Simulation summary

When cubic calcium oxide (100)/cubic calcium fluoride (111) is calculated with r²SCAN+rVV10, the work of separation is 0.647 J/m², the shortest distance across is 2.34 Å and the interface dipole is -0.410 eV.

When Li2Sc2PdPtAl2 (P-4m2) is calculated with DFT (r2SCAN), the resistivity times mean free path along worst axis is 13.3 ×10⁻¹⁶ Ω m².

When La3Mg3TlIn2 (P-62m) is calculated with DFT (r2SCAN), the nearest neighbours (Mg–In) is 3.04 Å, the nearest neighbours (Mg–Tl) is 3.08 Å and the nearest neighbours (La–Tl) is 3.34 Å.

We ran HSE06 + SOC on electron carriers in GeTa$_2$O$_6$ (Cc) and found that its Seebeck coefficient at 300 K (doping 1e+18 per cm³) is -697 μV/K, its Seebeck coefficient at 300 K (doping 1e+19 per cm³) is -499 μV/K, its Seebeck coefficient at 300 K (doping 1e+20 per cm³) is -303 μV/K and its Seebeck coefficient at 300 K (doping 1e+21 per cm³) is -118 μV/K.

When Sr$_3$SnSe$_4$ (Cmmm) is calculated with DFT (r2SCAN), the volume is 30.2 Å³ per atom.

We ran vdW-DF on the (11-20) surface of LaIrAl2 (R3m) (6.5 Å film) and found that its calculated band gap is 0.00 eV.

We ran r²SCAN+rVV10 on Ge$_2$VSe$_4$ (R$\bar{3}$m) and found that its largest spin moment within a sphere is 1.77 μB.

We ran DFT (r2SCAN) on Cs$_3$PbHg$_2$F$_9$ (P$\bar{3}$m1) and found that its electron mass (in the ab plane) is 0.49 m_e and its electron mass (along c) is 0.42 m_e.

When Na2TiPoO6 (R3) is calculated with DFT (r2SCAN), the electron mass (in the ab plane) is 0.53 m_e and the electron mass (along c) is 7.0 m_e.

We ran r²SCAN with HSE06 band edges on a Sn$_3$W/alumina gate stack (remark: a learned potential made the glass; doubtful) and found that its hole barrier is 4.045 eV.

When MgIrPdIn (F$\bar{4}$3m) is calculated with DFT (r2SCAN), the permittivity at 633 nm (ε1) is -6.0 and the permittivity at 633 nm (ε2) is 14.

When K$_2$SiS$_3$ (P$\bar{1}$) is calculated with r²SCAN+rVV10, the electron density of states mass is 1.2 m_e, the effective density of conduction states at 300 K is 3.4e+19 per cm³, the distance to the next conduction band is 0.86 eV, the hole mass is 4.8 m_e, the hole density of states mass is 5.6 m_e and the effective density of valence states at 300 K is 3.4e+20 per cm³.

When Na$_2$Nb$_2$MoS$_6$ (R32) is calculated with r²SCAN shifted to the HSE06 gap, the refractive index at 589 nm (across c) is 4.17 and the refractive index at 589 nm (along c) is 2.76.

We ran HSE06 + SOC on electron carriers in V$_2$O$_5$ (Fdd2) and found that its Seebeck coefficient at 600 K (doping 1e+18 per cm³) is -756 μV/K, its Seebeck coefficient at 600 K (doping 1e+19 per cm³) is -557 μV/K, its Seebeck coefficient at 600 K (doping 1e+20 per cm³) is -359 μV/K and its Seebeck coefficient at 600 K (doping 1e+21 per cm³) is -164 μV/K.

We ran r²SCAN+rVV10 on SrGa$_2$Te$_4$ (Cccm) (at T = 600 K) and found that its lattice thermal conductivity within one 100 nm grain (a) is 1.1 W/(m K), its lattice thermal conductivity within one 100 nm grain (b) is 0.62 W/(m K) and its lattice thermal conductivity within one 100 nm grain (c) is 0.60 W/(m K).

We ran DFT (r2SCAN) on MgCd2ZnO4 (Pmm2) and found that its lowest optical phonon at the zone centre (negative if imaginary) is 58.77 cm⁻¹, its mean lattice thermal conductivity at 300 K is 15.84 W/(m K) and its mean lattice thermal conductivity at 300 K with a single isotope of each element is 16.65 W/(m K).

We ran DFT (r2SCAN) on Ta3Ga2N (P4132) and found that its elastic constant (C11) is 360 GPa, its elastic constant (C12) is 162 GPa and its elastic constant (C44) is 123 GPa.

We ran r²SCAN+rVV10 on silicon barium oxide glass (Si$_{0.67}$Ba$_{0.33}$O$_{1.67}$) (remark: a learned potential made the glass; this method failed its lab check; its conductivities tend to be low) and found that its Allen-Feldman thermal conductivity (600 K) is 0.651 W/(m K).

When F on O's site in wolframite-type GaTaO4 (P2/c) (site 4g at 0.23 0.11 0.92, in the growth that favours it most) is calculated with r²SCAN with HSE06 band edges, the formation energy with Fermi level at valence band top (charge +1) is -3.15 eV, the formation energy with Fermi level at valence band top (charge 0) is 1.17 eV and the formation energy with Fermi level at valence band top (charge -1) is 6.12 eV.

When a dilute Al impurity in layered perovskite Sr$_2$IrO$_4$ is calculated with DFT (r2SCAN) (remark: it replaces Ir; with a chemical potential of -0.06 eV for the replaced atom), the heat of solution from its element is -6.42 eV.

When GaSb (Fm-3m) is calculated with DFT (r2SCAN), the density is 6.718 g/cm³, the mean distance to the nearest neighbour is 2.871 Å, the lattice constant a is 5.742 Å and the shortest distance from Ga to another atom is 2.871 Å. Experimentally, GaSb (sphalerite, F-43m) has a density of 5.619 g/cm³.

We ran r²SCAN + SOC on Ca$_2$RhO$_4$ (Cmmm) and found that its orbital moments (spins along b, Rh) is 0.168 μB and its orbital moments (spins along c, Rh) is 0.089 μB.

We ran HSE06 + SOC on Li$_2$IrGa (F$\bar{4}$3m) and found that its undoped conductivity over relaxation time (300 K) is 920 ×10¹⁸ per Ω m s, its undoped conductivity over relaxation time (600 K) is 920 ×10¹⁸ per Ω m s and its undoped conductivity over relaxation time (900 K) is 910 ×10¹⁸ per Ω m s.

When HfMoSn$_2$S$_8$ (C2/m) is calculated with DFT-PBEsol, the energy of formation is -0.70 eV per atom.

We ran r²SCAN+rVV10 on silica (100) (I$\bar{4}$2d)/rhombohedral gallium fluoride (10$\bar{1}$4) and found that its shortest distance across is 1.61 Å.

We ran PET-OMAD-S (machine-learned potential) on CsVP2 (Fd-3m) and found that its energy of formation is -0.26 eV per atom.

We ran DFT (r2SCAN) on LaNI (C2/m) and found that its r2SCAN gap without the coupling is 0.85 eV.

We ran DFT (r2SCAN) on MgIrCuGa (F$\bar{4}$3m) and found that its nearest neighbours (Ir–Ga) is 2.63 Å, its nearest neighbours (Mg–Cu) is 2.63 Å and its nearest neighbours (Mg–Ir) is 2.63 Å.

We ran DFT (r2SCAN) on Co4Zn5 (I4/mmm) and found that its wavelength (dip in reflectance) is 630 nm and its reflectance (dip in reflectance) is 46 %.

When Sr$_2$PdCuIn$_4$ (Amm2) is calculated with DFT (r2SCAN), the permittivity at 633 nm (ε1) is -1.5 and the permittivity at 633 nm (ε2) is 16.

We ran r²SCAN with HSE06 band edges on the Sn$_{As}$ defect in Ti$_2$Rh$_2$SbAs (Pm) (1b lattice site, (x, y, z) = (0.62, 0.5, 0.37), growth limit where this defect forms most easily) and found that its formation energy with Fermi level in mid gap is -0.22 eV.

We ran DFT (r2SCAN) on the (101) surface of LaRh2P2 (P4/nmm) (ending in P over Rh) and found that its surface energy is 1.03 J/m².